First-principles data

formula, symmetry, case, theory, remark, result
InGaSe2, I4/mcm, on the lattice of InGaTe2, r2SCAN, -, mean nearest-neighbour distance 2.707 Å; average nearest-neighbor distance at the 2-coordinate Se site 2.478 Å
Nb2V5W4, P-1, -, r2SCAN, -, "free-carrier plasma frequency 5.44 eV; vF,rms 4.14 ×10⁵ m/s; ρ0λ product 7.83 ×10⁻¹⁶ Ω m²; minimum plasma frequency 5.00 eV; maximum plasma energy ħω_p 5.82 eV; electrical resistivity times electron mean free path (ρ·λ) for transport along the best axis 6.64 ×10⁻¹⁶ Ω m²"
MgRh2In, P4/mmm, -, r2SCAN, -, B0 154 GPa
Hf₂GaO, "P6₃/mmc, #194", -, LAK, -, E_form -1.4 eV atom⁻¹
NiIn₂Se₄, "P1, #1", -, r2SCAN+rVV10 shifted to the HSE06 gap, -, n(589 nm) at 36° from the b axis 3.10; n(589 nm) at 54° from c 3.16; n(589 nm) at 21° from the a axis 3.25
V2Ni2PtPd, Pmm2, -, PBEsol, -, atomic volume 13 Å3/atom
Hf₃P(100) surface, "P4₂/n, #86", -, r2SCAN, -, E_surf 2.1 J/m2
CaSnO3, Cmcm, at 300 K, r2SCAN, -, phonon frequency at 50% of cumulative κ_lat (grain size 100 nm) 127 cm^-1; phonon frequency at 90% of cumulative κ_lat (grain size 100 nm) 303 cm^-1
La₃Mg₅, "Cmmm, #65", -, r2SCAN, -, E_form -0.1 eV atom⁻¹
HgCd₂Te₂Se, "I4̄m2, #119", -, r2SCAN, -, electronic contribution to the dielectric constant from r2SCAN 9.32
Nd (0001) (P6₃/mmc)/La₂O₂Se (011̄1) (P3̄m1) interface, -, -, r2SCAN+rVV10, this method failed a lab check: work of separation, work of interfacial separation 1.10 J/m2
RhAu7, Fm-3m, "Ga substituting for Au (next to 12 Au), 1 in 28", PBEsol, -, density of electronic states g(E) within roughly 0.4 eV on either side of the Fermi level 0.555 states/eV per atom
MnAlSi, "Pnma, #62", -, r2SCAN, -, E_form -0.3 eV atom⁻¹
TiW3, Immm, -, r2SCAN, -, unscreened Drude plasma energy 5.76 eV; lowest bare plasma energy over all polarisations 4.89 eV; lowest plasmon energy 15.50 eV; −ε1/ε2 at 633 nm 0.08; solar absorptivity of the opaque material 37 %; visible light transmittance of a 10 nm film 18 %
CrCu₇, "Fm3̄m, #225", -, LDA, doubtful: it includes the strain energy of another functional's geometry, E_form 0.2 eV atom⁻¹
Tl2SmErS4, P2/m, -, r2SCAN+rVV10, 4f levels left out, computed direct gap Eg^dir 1.86 eV; computed fundamental gap including spin–orbit effects 1.54 eV; computed smallest direct gap including spin–orbit coupling (SOC) 1.84 eV
CaY₅, "Amm2, #38", -, r2SCAN, -, logarithmic derivative of the magnetic moment with respect to volume 0.32; bulk modulus 36.3 GPa
C₁₅H₁₂F₃N₃, "P1̄, #2", -, r2SCAN+rVV10, -, F 2p electron count per atom (filled states) 5.1; VBM-referenced center of mass of the occupied F 2p partial DOS -6.82 eV
NaPdH2F8, P-1, -, r2SCAN+rVV10, -, μ_0M_s 0.083 T
glassy In₁₉Ge₂₇Te₅₄ (at.%), -, -, r2SCAN with HSE06's shift, a learned potential made the glass, n at 1550 nm 4.301
Se₂O₃F₂, "P1̄, #2", -, r2SCAN+rVV10, -, E_above_hull 20 meV per atom; cohesive energy of the solid 3.39 eV atom⁻¹; theoretical density 4.02 g/cm³
Hg4Zr9N6, R-3m, -, r2SCAN, -, E_form -1.3 eV atom⁻¹
AuSnSb, "F4̄3m, #216", -, r2SCAN, -, lowest Γ-point phonon frequency excluding acoustic modes (imaginary reported as negative) 76.06 cm^-1
Ti4AuB7, P-3m1, -, r2SCAN, -, magnetic moment per atom 0.0 μB/atom
NaYSeTe, "I2₁2₁2₁, #24", -, vdW-DF-C09, -, computed band gap 2.3 eV
Mn₄CuZnN₂, "Amm2, #38", -, r2SCAN, -, magnitude of the Zn quadrupole coupling constant 14.7 MHz; highest pure quadrupole resonance frequency of zinc 4.40 MHz; electric field gradient Vzz at N 1.33 ×10²¹ V/m²; electric field gradient asymmetry η at the nitrogen nucleus 0.16; magnitude of the N quadrupole coupling constant 0.657 MHz; highest pure quadrupole resonance frequency of nitrogen 0.519 MHz
C₂₄H₂₄N₆O₈S₂Zn, "P1̄, #2", -, r2SCAN+rVV10, -, 44 component of the elastic stiffness tensor in Voigt notation 10.9 GPa; 55 component of the elastic stiffness tensor in Voigt notation 22.4 GPa; 66 component of the elastic stiffness tensor in Voigt notation 9.5 GPa; 14 component of the elastic stiffness tensor in Voigt notation -2.4 GPa; 15 component of the elastic stiffness tensor in Voigt notation 6.4 GPa; 16 component of the elastic stiffness tensor in Voigt notation -2.1 GPa
Pt₃IrS₈, "P2/m, #10", "temperature: 300, mass of: S, mass: 79.0", "Boltzmann equation in r2SCAN, with S's mass set to 79", -, "coherence fraction κC/(κP + κC) at 300 K from r2SCAN BTE calculations with one element's mass modified 0.73 %; 4-phonon to total scattering rate ratio τ_4ph⁻¹/τ_tot⁻¹ for heat-carrying modes with one element's mass rescaled (phonon BTE, r2SCAN, 300 K) 4.9 %; mean free path above which phonons carry half of the heat at 300 K (Boltzmann transport equation, r²SCAN, altered mass for one element) 107.7 nm; lattice thermal conductivity along the a axis at 300 K from the Boltzmann transport equation in r2SCAN with the atomic mass of one element changed 17.29 W/m-K; b-axis lattice thermal conductivity at 300 K (BTE, r2SCAN) with the atomic mass of one element changed 49.08 W/m-K; phonon thermal conductivity in the c direction at 300 K from the BTE with r2SCAN force constants and one element assigned a different mass 4.68 W/m-K"
Pb₂IrF₈, "C2/m, #12", -, r2SCAN, -, MFA critical temperature Tc 1.9 K; asymptotic Curie temperature 1.9 K; energy width of the spin-wave spectrum 2.1 meV; Dsw 1.6 meV Å²; exchange stiffness parameter 0.00 pJ/m
Au₃NiSn₃, "R3̄, #148", -, PBEsol, -, density of electronic states g(E) within roughly 0.4 eV on either side of the Fermi level 0.424 states/eV per atom
ScMg₂Ag, "I4/mmm, #139", -, r2SCAN, -, ρλ along the worst axis 24.7 ×10⁻¹⁶ Ω m²
CsTl₂Sn₂Cl₇, "Imm2, #44", -, r2SCAN+rVV10, -, closest Sn–Cl contact distance 2.51 Å; closest Tl–Cl contact distance 2.98 Å; closest Cs–Cl contact distance 3.55 Å